Simulation summary

r²SCAN gives PbZnBr4 (I41/amd) an E_g (r2SCAN, no SOC) of 3.74 eV.
HSE gives Al3 Ti4 (P6/mmm) a C33 of 226.9 GPa, a C44 of 102.9 GPa, a Hill-averaged Poisson ratio of 0.169, an isotropic aggregate V_P of 8.123 km/s, a transverse wave speed c_T in a polycrystalline solid of 5.125 km/s and a Debye temperature Θ_D from the average sound velocity of 665.3 K.
r²SCAN+U gives Cl9 Li2 Np1 Rb3 (P-3m1) a magnetization of 0.083 T.
r²SCAN gives Fe13 Si2 (P-1) a shear modulus G of 75 GPa and a modulus of elasticity of 195 GPa.